DFT results

When interstitial H in Lu3AlO6 [Cmc21] (in the growth that favours it most) is calculated with r²SCAN with HSE06 band edges, the formation energy for E<sub>F</sub> in the middle of the band gap is 1.49 eV.
When holes in ordered Ba<sub>0.5</sub>Sr<sub>0.5</sub>S [No. 166] is calculated with r²SCAN+SOC, the thermoelectric power (TEP) at 900 K with doping of 1e+18 per cubic centimetre is 782 μV/K, the thermoelectric power (TEP) at 900 K with doping of 1e+19 per cubic centimetre is 584 μV/K, the thermoelectric power (TEP) at 900 K with doping of 1e+20 per cubic centimetre is 388 μV/K and the thermoelectric power (TEP) at 900 K with doping of 1e+21 per cubic centimetre is 210 μV/K.
When La6SbS4 [Cmcm] is calculated with r²SCAN+rVV10, the 5p orbital population per Sb atom (occupied states) is 3.7, the occupied Sb 5p band center relative to the Fermi level is -2.63 eV, the 3p orbital population per S atom (occupied states) is 4.4 and the occupied S 3p band center relative to the Fermi level is -4.62 eV.
We ran r²SCAN+SOC on Sc8CoPt2 [C2/m] and found that its μ<sub>orb</sub> of Co (spins ∥ b) is 0.042 Bohr magnetons.